When Cs₂Po in P6̄2m, hexagonal is calculated with hybrid DFT (HSE06), the calculated lowest direct bandgap is 1.88 eV.
We ran hybrid DFT (HSE06) on defect chalcopyrite zinc aluminum telluride and found that its calculated lowest direct bandgap is 2.57 eV.
We ran hybrid DFT (HSE06) on Cs₃TlCl₄ in R3m, rhombohedral and found that its calculated lowest direct bandgap is 4.77 eV.
When Zn₄FeScO₇ in R3m, rhombohedral is calculated with r2SCAN+U, the calculated lowest direct bandgap is 2.13 eV.